Calculated properties

When Bi$_2$CaO$_4$ (space group Imma, orthorhombic) is calculated with CHGNet 0.3.0 (machine-learned potential), the unit cell volume (28 atoms) is 484.8 Å³.